formula & symmetry & method & principal EFG component V$_{zz}$ at the Ca site [×10²¹ V/m²] & Ca-site field-gradient asymmetry parameter & magnitude of C$_Q$(Ca) [MHz] & highest pure quadrupole resonance frequency of calcium [MHz] & principal EFG component V$_{zz}$ at the La site [×10²¹ V/m²] & La-site field-gradient asymmetry parameter \\
\hline
calcium lanthanum aluminum oxide (CaLaAl$_3$O$_7$) & Cmm2 & r2SCAN meta-GGA & -3.41 & 0.10 & 3.37 & 0.721 & -18.8 & 0.02 \\